Formula & Space group & Method & Net moment per formula unit [μB] \\
\hline
BaGa4O7 & #163 & DFT-r2SCAN & 0.00 \\
Ni2Mn5O12 & #10 & r²SCAN+U & 15.00 \\